Within r2SCAN, the yttrium palladium sulfide Y₂PdS (space group Cmcm, No. 63) is found to have an energy above hull of 0.0 meV/atom, a cohesive energy of 5.42 eV/atom, a states at Fermi level of 0.48 per eV per atom, an unenhanced Sommerfeld coefficient of 4.56 mJ/(mol K²) and a density of 5.97 g/cm³.
CsKC₄N₆ (space group C2/c, No. 15) was studied in r2SCAN, where its vibrational entropy (50 K) equals 59 J/(mol K), its vibrational entropy (100 K) equals 137 J/(mol K), its vibrational entropy (200 K) equals 245 J/(mol K), its vibrational entropy (298 K) equals 320 J/(mol K), its vibrational entropy (600 K) equals 478 J/(mol K) and its vibrational entropy (1000 K) equals 610 J/(mol K).